First-principles data

Compound & Symmetry & System & Functional & Calculated E$_{gap}$ [eV] & measured \\
\hline
BaSi2 & P6/mmm & -1% uniaxial strain along [11-20] & HSE & 0.0 & unstrained BaSi2 (orthorhombic): band gap = 1.3 eV (polycrystal, resistivity vs temperature) \\
Be$_2$PN$_3$ & Cmc2$_1$, orthorhombic & -0.75% uniaxial strain parallel to [001] & rMS-RPBEl & 5.3 & - \\